In4SeS4 [C2/m, No. 12]
functional: r2SCAN+rVV10
volume of the unit cell (Z = 2): 414.7 Å³

beta-MgMoO4
functional: SevenNet-l3i5 (machine-learned potential)
unit cell volume: 671.9 Å³
number of atoms in the cell: 48

KNa3Ta2W2O12 [R-3m, No. 166]
functional: r²SCAN
unit cell volume (hexagonal axes, 60 atoms): 723.6 Å³

TaCoNi [Cmcm]
functional: BEEF-vdW
unit cell volume (12 atoms): 158.0 Å³
volume per atom: 13.17 Å³